{"compound": "clinopyroxene MgGeO₃", "space_group": "#15", "system": "Mg monovacancy, site 4e at 0 0.73 0.25", "method": "r2SCAN with HSE06 band edges", "remark": "further charges may be stable", "number of unpaired electrons per defect of charge 0": 2, "number of unpaired electrons per defect of charge -1": 1, "number of unpaired electrons per defect of charge -2": 0.00}
{"compound": "marcasite-type OsTe₂", "system": "As replacing Te", "method": "r2SCAN with HSE06 band edges", "number of unpaired electrons per defect of charge +1": 0.00, "number of unpaired electrons per defect of charge 0": 1, "number of unpaired electrons per defect of charge -1": 0.00}
{"compound": "Ca₃AlN₃", "space_group": "#14", "system": "Fe replacing Al", "method": "r2SCAN with HSE06 band edges", "remark": "further charges may be stable", "number of unpaired electrons per defect of charge +3": 2, "number of unpaired electrons per defect of charge +1": 4, "number of unpaired electrons per defect of charge 0": 5, "number of unpaired electrons per defect of charge -1": 4, "number of unpaired electrons per defect of charge -2": 3}
{"compound": "SiSe₂", "space_group": "#140", "system": "As replacing Si", "method": "r2SCAN+rVV10 with HSE06 band edges", "number of unpaired electrons per defect of charge +1": 0.00, "number of unpaired electrons per defect of charge 0": 1, "number of unpaired electrons per defect of charge -1": 0.00}
{"compound": "R-Nb2O5", "space_group": "C2/m", "system": "C on O's site, site 2a at 0 0 0", "method": "r2SCAN with HSE06 band edges", "number of unpaired electrons per defect of charge +4": 0.00, "number of unpaired electrons per defect of charge +3": 1, "number of unpaired electrons per defect of charge +2": 0.00, "number of unpaired electrons per defect of charge 0": 0.00, "number of unpaired electrons per defect of charge -2": 0.00}
{"compound": "CuInSiS4", "space_group": "I-4", "system": "In vacancy", "method": "r2SCAN with HSE06 band edges", "remark": "further charges may be stable", "number of unpaired electrons per defect of charge +1": 0.00, "number of unpaired electrons per defect of charge -1": 0.00, "number of unpaired electrons per defect of charge -2": 1, "number of unpaired electrons per defect of charge -3": 0.00}
{"compound": "BeCN₂", "space_group": "#122", "system": "Li interstitial", "method": "r2SCAN with HSE06 band edges", "number of unpaired electrons per defect of charge +1": 0.00, "number of unpaired electrons per defect of charge 0": 1}
{"compound": "rock-salt BaSe", "system": "K replacing Ba", "method": "r2SCAN+rVV10 with HSE06 band edges", "remark": "further charges may be stable", "number of unpaired electrons per defect of charge 0": 1, "number of unpaired electrons per defect of charge -1": 0.00}